At the r2SCAN+rVV10 level, Fe2HfBr10 (space group P-1) shows a volume of the conventional unit cell of 749.8 Å³ and a number of formula units Z of 2.

According to r2SCAN+rVV10, InGeS (space group R-3m) has a volume of the conventional unit cell (hexagonal axes, Z = 6) of 455.1 Å³.

At the rVV10 level, CuCN (space group R3m) shows a volume of the conventional unit cell (hexagonal axes) of 145.3 Å³, a number of formula units Z of 3 and a volume per atom of 16.15 Å³.

At the r2SCAN level, FeNiAl2 (space group Fm-3m) (remark: doubtful) shows a volume of the conventional unit cell (Z = 4) of 187.1 Å³.

At the r2SCAN+rVV10 level, Mg2CdO3 (space group P-3m1) shows a volume of the conventional unit cell (6 atoms) of 62.52 Å³ and a volume per atom of 10.42 Å³.

At the PET-OMat-S (machine-learned potential) level, Al8N5P3 (space group P3m1) shows a volume of the conventional unit cell of 221.0 Å³, a number of formula units Z of 1 and a volume per atom of 13.81 Å³.

According to r2SCAN, Rh8PtAu (space group P4/mmm) has a volume of the conventional unit cell of 142.6 Å³ and a number of atoms in the cell of 10.

At the r2SCAN+U+rVV10 level, FeCl3 (space group Im-3) shows a volume of the conventional unit cell of 729.6 Å³ and a number of atoms in the cell of 32.

At the r2SCAN level, SrAu2In (space group R-3m) shows a volume of the conventional unit cell (hexagonal axes) of 304.3 Å³, a number of atoms in the cell of 12 and a volume per atom of 25.36 Å³.

According to r2SCAN+rVV10, Rb2U2Se5 (space group Cmce) has a volume of the conventional unit cell of 1049 Å³ and a number of atoms in the cell of 36.

According to r2SCAN, ErMo2Al4C (space group I4/mmm) has a volume of the conventional unit cell of 252.0 Å³ and a number of formula units Z of 2.

At the HSE06 level, Zr4CN3 (space group Pm) shows a volume of the conventional unit cell (8 atoms) of 109.9 Å³.

According to r2SCAN+rVV10, CsLiTeO3 (space group R3m) has a volume of the conventional unit cell (hexagonal axes) of 381.1 Å³ and a number of atoms in the cell of 18.

According to PET-MAD-S 1.6+D3(BJ) (machine-learned potential), Al4PAs3 (space group P-4m2) has a volume of the conventional unit cell of 175.8 Å³ and a number of formula units Z of 1.

According to r2SCAN, Li2CrS3 (space group C2/c) has a volume of the conventional unit cell of 758.4 Å³ and a number of atoms in the cell of 48.

At the PBE level, FeV(BO3)2 (space group R-3) shows a volume of the conventional unit cell (hexagonal axes) of 274.8 Å³ and a number of formula units Z of 3.

At the HSE06 level, Pb2SeTe (space group R-3m) shows a volume of the conventional unit cell (hexagonal axes) of 382.1 Å³, a number of formula units Z of 3 and a volume per atom of 31.84 Å³.

At the EAM (force field) level, Ag3Cu3Pt (space group Cmcm) shows a volume of the conventional unit cell (Z = 4) of 401.5 Å³ and a volume per atom of 14.34 Å³.

At the PBEsol level, alpha-Ti (space group P63/mmc) shows a volume of the conventional unit cell (2 atoms) of 33.39 Å³ and a volume per atom of 16.69 Å³.

At the r2SCAN level, ordered Ge0.5Si0.5O2 (space group P3121) shows a volume of the conventional unit cell (18 atoms) of 234.7 Å³.

At the r2SCAN level, cubic Laves phase LaAl2 (space group Fd-3m) shows a volume of the conventional unit cell (Z = 8) of 535.4 Å³.

At the vdW-DF3-opt2 level, cotunnite (PbCl2) shows a volume of the conventional unit cell (Z = 4) of 310.8 Å³ and a volume per atom of 25.90 Å³.

According to r2SCAN, Y3Sb2Te (space group I4/mmm) has a volume of the conventional unit cell (12 atoms) of 356.5 Å³.

According to AM05, SrRuSi3 (space group I4mm) has a volume of the conventional unit cell of 177.4 Å³, a number of atoms in the cell of 10 and a volume per atom of 17.74 Å³.